| formula | space group | method | remark | largest atom-resolved magnetic moment [μB] | net magnetization [T] | energy of the lowest non-ferromagnetic order relative to the ferromagnetic state [meV per magnetic atom] |
|---|---|---|---|---|---|---|
| ULiCl₆ | R3̄, No. 148 | r2SCAN+rVV10 | the magnetic order is undecided | 1.09 | 0.06 | 0.0 |